Q: What does r²SCAN-L give for Pt<sub>2</sub>Ge<sub>3</sub> (P6<sub>3</sub>/mmc)?
A: The calculated energy gap is 0.00 eV.

Task: estimate the hybrid DFT (HSE06) result for Ni<sub>3</sub>Zn<sub>2</sub>Al (Cmmm).
Answer: calculated energy gap 0.00 eV

Q: What does hybrid DFT (HSE06) give for Bi<sub>2</sub>SeS<sub>2</sub> (Pnma)?
A: The calculated energy gap is 1.79 eV.

Task: estimate the hybrid DFT (HSE06) result for a randomly mixed alloy of MgAlRhO<sub>4</sub> (Fd-3m).
Answer: calculated energy gap 3.65 eV

Task: estimate the DFT (r2SCAN) result for Ba3LaPu2O9 (C2/m).
Answer: calculated energy gap 0.19 eV

Q: What does hybrid DFT (HSE06) give for K<sub>2</sub>NpPuTe<sub>4</sub> (P2/m)?
A: The calculated energy gap is 1.72 eV.

Task: estimate the DFT (r2SCAN) result for LiZrSe<sub>2</sub> (P-3m1).
Answer: calculated energy gap 0.00 eV

Task: estimate the DFT (r2SCAN) result for Sc<sub>4</sub>Pd<sub>2</sub>PtAu (R-3m).
Answer: calculated energy gap 0.00 eV

Task: estimate the hybrid DFT (HSE06) result for C<sub>19</sub>H<sub>14</sub>Cl<sub>2</sub>O<sub>3</sub> (P2<sub>1</sub>).
Answer: calculated energy gap 4.39 eV

Task: estimate the DFT-LDA result for a (100) surface slab of Hf<sub>2</sub>In<sub>5</sub> (roughly 10 Å in thickness, outermost In sites occupied by Tl).
Answer: calculated energy gap 0.00 eV

Task: estimate the PBEsol+DMFT result for ScRhZnAu (Pmmm).
Answer: calculated energy gap 0.00 eV

Task: estimate the r²SCAN+U+rVV10 result for Bi<sub>17</sub>W<sub>3</sub>O<sub>34</sub> (P1).
Answer: calculated energy gap 1.67 eV

Q: What does hybrid DFT (HSE06) give for CH<sub>6</sub>N<sub>2</sub>O<sub>3</sub> (Pbcn)?
A: The calculated energy gap is 6.71 eV.

Q: What does hybrid DFT (HSE06) give for zinc orthotellurate (R-3)?
A: The calculated energy gap is 3.33 eV.

Q: What does optB86b-vdW give for 3C-silicon carbide (F-43m)?
A: The calculated energy gap is 1.41 eV.
In the lab, it shows a band gap of 2.23 eV (3C, 298 K, indirect).

Task: estimate the hybrid DFT (HSE06) result for a (100)-oriented surface of CsCuS (Cmcm) (5.3 Å thick).
Answer: calculated energy gap 2.22 eV

Task: estimate the DFT (r2SCAN) result for WNiRu (P-6m2).
Answer: calculated energy gap 0.00 eV

Task: estimate the DFT (r2SCAN) result for Y<sub>5</sub>MgIn<sub>6</sub> (Immm).
Answer: calculated energy gap 0.00 eV

Q: What does hybrid DFT (HSE06) give for Zr<sub>2</sub>CoSb (P2<sub>1</sub>/m)?
A: The calculated energy gap is 0.00 eV.

Q: What does hybrid DFT (HSE06) give for MgCd<sub>2</sub>S<sub>3</sub> (P-3m1)?
A: The calculated energy gap is 1.92 eV.

Q: What does hybrid DFT (HSE06) give for Be<sub>4</sub>Te<sub>3</sub>Se (I-42m)?
A: The calculated energy gap is 2.76 eV.

Task: estimate the GW (G0W0@r²SCAN) result for AgBSe<sub>2</sub> (I-42d).
Answer: calculated energy gap 2.81 eV

Task: estimate the hybrid DFT (HSE06) result for LiBaZnInF<sub>6</sub> (F-43m).
Answer: calculated energy gap 4.68 eV

Task: estimate the hybrid DFT (HSE06) result for K<sub>2</sub>NaCdBr<sub>5</sub> (Cmc2<sub>1</sub>).
Answer: calculated energy gap 3.93 eV